When the 193Ir Mössbauer spectrum of DyIrGe (Pnma) is calculated with r²SCAN, the Ir Mössbauer isomer shift with respect to iridium metal is 0.01 mm/s.
When Ir-193 Mossbauer data on Ac$_{2}$MgIrO$_{6}$ (P2$_{1}$/c, No. 14) is calculated with r²SCAN, the Ir Mössbauer isomer shift with respect to iridium metal is -0.99 mm/s.
We ran r²SCAN on Ir-193 Mossbauer data on Y$_{3}$IrPdAgIn$_{3}$ (P$\bar{6}$, No. 174) and found that its Ir Mössbauer isomer shift with respect to iridium metal is 1.25 mm/s.
We ran r2SCAN+rVV10 on Ir-193 Mossbauer data on La$_{8}$IrAs$_{3}$Te$_{4}$ (R$\bar{3}$m, No. 166) and found that its Ir Mössbauer isomer shift with respect to iridium metal is 3.48 mm/s.